When cubic ZnS(110) covered by RuO2(100) is calculated with r²SCAN+rVV10 (remark: this method failed a lab check: work of separation), the work of separation is 0.62 J m⁻².
We ran r²SCAN on NiAs-type platinum monobismuthide and found that its bare Drude plasma energy is 7.20 eV, its minimum principal-axis bare plasma energy ħω_p,min is 6.52 eV, its lowest volume plasmon energy E_p is 13.20 eV, its plasmonic quality factor −ε_1/ε_2 at 633 nm is 0.72, its solar absorptance of an opaque sample is 29 % and its visible light transmittance of a 10 nm film is 23 %.
We ran r²SCAN+U on Rb3CaV2F9 [P-3m1] and found that its average net Bader charge per Rb atom is 0.90 e, its average net Bader charge per Ca atom is 1.66 e, its average net Bader charge per V atom is 1.62 e and its average net Bader charge per F atom is -0.84 e.
We ran HSE06+SOC on hole-type charge carriers in zirconium pyroarsenate (ZrAs2O7) [C2/c] and found that its thermopower S with 1e+18 carriers/cm³ at 900 K is 817 μV K⁻¹, its thermopower S with 1e+19 carriers/cm³ at 900 K is 619 μV K⁻¹, its thermopower S with 1e+20 carriers/cm³ at 900 K is 421 μV K⁻¹ and its thermopower S with 1e+21 carriers/cm³ at 900 K is 226 μV K⁻¹.
We ran r²SCAN+rVV10 on Ba3Se4I2 [C2/c] and found that its elastic stiffness C46 is 1.9 GPa.
When CuHg2BSe4 [I-4] (temperature: 300 K) is calculated with r²SCAN, the κ_lat (a axis) is 0.72 W/(m K), the lattice thermal conductivity along the b axis is 0.72 W/(m K) and the κ_ph ∥ c is 0.60 W/(m K).
When Ru2GeSb [Pmc21] is calculated with r²SCAN, the EFG tensor eigenvalue V_zz for Ge is -13.7 ×10²¹ V/m², the asymmetry parameter of the electric field gradient at Ge is 0.32, the Ge quadrupolar coupling magnitude is 64.7 MHz, the highest ν_NQR(Ge) is 10.7 MHz, the EFG tensor eigenvalue V_zz for Sb is -16.8 ×10²¹ V/m² and the asymmetry parameter of the electric field gradient at Sb is 0.84.
We ran r²SCAN+rVV10 on InBS3 [P21/c] and found that its formation energy per atom is -0.37 eV atom⁻¹.
We ran r²SCAN on calcium orthogermanate (Ca2GeO4) [Pnma] and found that its highest polar LO phonon frequency is 810 cm-1.
We ran HSE06 on KTl2Cl3 [Immm] and found that its theoretical lowest direct bandgap is 3.93 eV, its theoretical band-gap energy (incl. SOC) is 3.60 eV and its theoretical smallest direct gap including spin–orbit coupling (SOC) is 3.67 eV.
When Rb2SrU2S7 [I4/mmm] is calculated with r²SCAN+rVV10, the effective mass of electrons in the (001) plane is 4.7 mₑ.
When VAu2 (110) [Immm] (top layer VAu2, then VAu2) is calculated with r²SCAN, the local magnetic moment of the topmost V atoms is 2.36 Bohr magnetons.